Task: estimate the DFT (r2SCAN) result for orthorhombic LuNpPO (Pmc2$_{1}$).
Answer: DOS(E$_{F}$) 0.26 per eV per atom